Simulation summary

According to DFT (r2SCAN), IrMn2Sc3Sn3 [Amm2] has a volume of the unit cell of 363.6 Å³, a number of formula units Z of 2 and a volume per atom of 20.20 Å³.

At the DFT (r2SCAN) level, CoRh2S2Se2 [Imma] shows a volume of the unit cell (28 atoms) of 478.7 Å³.

At the DFT (r2SCAN) level, AlAuTa6 [Pm-3] shows a volume of the unit cell (Z = 1) of 140.0 Å³.

According to DFT (r2SCAN), GeRu2Ta [I4/mmm] has a volume of the unit cell (Z = 2) of 117.8 Å³.

According to DFT (r2SCAN), H7Mg2Tc [I4/mmm] has a volume of the unit cell (20 atoms) of 149.2 Å³.

At the vdW-DF-C09 level, NaLaCu2I6 [R-3] (remark: doubtful: it relaxed to a cell whose proportions differ from the given one's by over 8%) shows a volume of the unit cell (hexagonal axes, 30 atoms) of 1060 Å³.

According to SevenNet-l3i5 (machine-learned potential), Cu9LiNi2 [P-3m1] has a volume of the unit cell of 139.1 Å³ and a number of formula units Z of 1.

At the EAM (force field) level, PtTi4Zr [Cmmm] (remark: doubtful: it relaxed to a cell whose proportions differ from the given one's by over 8%) shows a volume of the unit cell of 219.0 Å³, a number of atoms in the cell of 12 and a volume per atom of 18.25 Å³.